According to HSE06, Ce incorporated on the Lu sublattice (Ce$_{Lu}$) in Lu$_{2}$O$_{7}$Sn$_{2}$ (Fd$\bar{3}$m) has a transition level above valence band (+1/0) of 2.33 eV and a transition level below conduction band (+1/0) of 2.09 eV. According to r2SCAN+U and HSE06, FeMgO$_{10}$Ti$_{4}$ (Amm2) has a largest longitudinal e of 0.23 C/m², a largest longitudinal d of 1.5 pC/N, a largest shear d of 3.0 pC/N, a size of hydrostatic d of 0.3 pC/N, a largest longitudinal g of 7.3 mV m/N and a largest thickness coupling k2 of 0.1 %. According to r2SCAN, Hf$_{2}$NSc (P6$_{3}$/mmc) (under uniaxial strain of +2.4% in the [11$\bar{2}$0] direction) has a lowest optical phonon at the zone centre (negative if imaginary) of 39.51 cm⁻¹. At the r2SCAN level, CuEuPrS$_{3}$ (Pnma) shows a shear modulus of 40.3 GPa, a Young's modulus of 102 GPa, a Poisson ratio of 0.26, a density of 5.82 g/cm³, a hydrostatic bulk modulus of 71.2 GPa and a universal anisotropy index of 0.17. At the r2SCAN level, Co$_{4}$Hf$_{5}$Mn (P4/mmm) (remark: metallic, and in good metals electrons carry most of the heat) shows a bulk over shear modulus of 1.91, a longitudinal sound speed of 4.61 km/s, a transverse sound speed of 2.56 km/s, a mean sound speed of 2.85 km/s, a Debye temperature of 338 K and a minimum lattice thermal conductivity of 0.86 W/(m K). According to r2SCAN, N$_{3}$ScW (R3c) has a density of 7.78 g/cm³ and a cohesive energy of 6.38 eV/atom. At the r2SCAN level, a (011)-oriented surface of Al$_{5}$HfSiTi (Pmm2) shows a surface energy of 1.7 J/m². According to r2SCAN+U, C$_{2}$KNiO$_{6}$ (R$\bar{3}$) has an electrons per atom (filled shells, O 2p) of 4.8 and a band centre from the Fermi level (filled shells, O 2p) of -3.57 eV.